Calculated properties

## Ga7BN8 (Cm, no. 8), Ga antisite on the N site, site 4b at 0.08 0.28 0.53, in the growth that favours it most
r²SCAN with HSE06 band edges results
remark: further charges may be stable
defect formation energy E^f for a mid-gap Fermi level: 3.90 eV

## YCuSe2 (C2/m, no. 12), Mg atom occupying a Cu lattice site, in the growth that favours it most
r²SCAN with HSE06 band edges results
defect formation energy E^f for a mid-gap Fermi level: 1.15 eV